Computed values

Compound  Symmetry  Functional  Result
hexagonal Zr$_3$O  #182  BEEF-vdW  volume of the unit cell (Z = 2) 145.3 Å³; volume per atom 18.16 Å³
hexagonal BN  #187  r²SCAN+rVV10  volume of the unit cell (4 atoms) 34.96 Å³